We ran r2SCAN+rVV10 with HSE06 band edges on Li on In's site in LiInSe2 in Pna21 and found that its PL FWHM (300 K, electron capture, initial charge -1) is 0.46 eV.

We ran DD-RSH-CAM on Na substituting for Mg in MgO (remark: further charges may be stable) and found that its PL FWHM (300 K, electron capture, initial charge 0) is 0.82 eV.

We ran hybrid DFT (HSE06) on W substituting for Zn in ZnSe and found that its PL FWHM (300 K, electron capture, initial charge +2) is 0.33 eV.

We ran DD-RSH-CAM on Li on B's site in h-BN in P63/mmc and found that its PL FWHM (300 K, electron capture, initial charge 0) is 0.71 eV.

When Sb substituting for Ge in cristobalite-like GeSe2 in I-42d is calculated with r2SCAN+rVV10 with HSE06 band edges, the PL FWHM (300 K, electron capture, initial charge 0) is 0.36 eV.

We ran r2SCAN with HSE06 band edges on Li substituting for Ca in orthorhombic Ca2ZnO3 in Cmc21 (remark: further charges may be stable) and found that its PL FWHM (300 K, electron capture, initial charge 0) is 0.56 eV.

When F substituting for S in orthorhombic Cd4Te3S in Pmm2 is calculated with r2SCAN+rVV10 with HSE06 band edges, the emission linewidth at room temperature for hole capture by the -1 charge state is 0.34 eV.

When a Sr vacancy in orthorhombic Sr3AlAs3 in Cmce (on the 8f position with (x, y, z) = (0, 0.17, 0.15)) is calculated with r2SCAN+rVV10 with HSE06 band edges (remark: further charges may be stable), the PL FWHM (300 K, electron capture, initial charge -1) is 0.30 eV.

We ran r2SCAN with HSE06 band edges on V on Ti's site in rutile TiO2 in P42/mnm and found that its emission linewidth at room temperature for hole capture by the 0 charge state is 0.62 eV.

We ran r2SCAN+rVV10 with HSE06 band edges on a vanadium vacancy in orthorhombic V2O5 in Pnma (on the 4c site with fractional coordinates (0.37, 0.25, 0.02)) (remark: further charges may be stable) and found that its emission linewidth at room temperature for hole capture by the -1 charge state is 0.59 eV.

We ran r2SCAN with HSE06 band edges on P substituting for S in alpha-Tb2S3 (on the 4c site with fractional coordinates (0.12, 0.25, 0.94)) and found that its emission linewidth at room temperature for hole capture by the -1 charge state is 0.33 eV.

We ran r2SCAN with HSE06 band edges on In vacancy in Ba8In8O19 in Cm (site 2a at 0.75 0 0.33) (remark: further charges may be stable) and found that its PL FWHM (300 K, electron capture, initial charge 0) is 0.53 eV.